Computed values

2H-PbI2 (P-3m1), temperature: 300, bands: hse06, carriers: electrons, doping: 19; AMSET (r²SCAN's bands fitted to HSE06's, with spin-orbit coupling); μe (AMSET, 300 K) 24 cm² V⁻¹ s⁻¹; AMSET-calculated n-type mobility at 300 K along the axis with the second-highest mobility 34 cm² V⁻¹ s⁻¹; fraction of electron scattering due to polar phonons in the pure crystal at 300 K 97 %; inverse electron lifetime due to polar phonons in the impurity-free crystal at 300 K 196.8 per ps; AMSET-calculated mobility at 300 K for an electron concentration of 10¹⁹ cm⁻³ 63 cm² V⁻¹ s⁻¹; AMSET n-type conductivity at 300 K for n = 10¹⁹ cm⁻³ 101 S/cm; vs measured: electron mobility = 8 cm²/(V s) (300 K)
SrZn4O5 (Amm2), temperature: 300, carriers: electrons, doping: 19; AMSET in r²SCAN; μe (AMSET, 300 K) 139 cm² V⁻¹ s⁻¹; AMSET-predicted Seebeck coefficient α at 300 K for 10¹⁹ cm⁻³ electron doping -127 uV/K; maximum n-type power factor at 300 K (AMSET) 3.4 μW/(cm K²)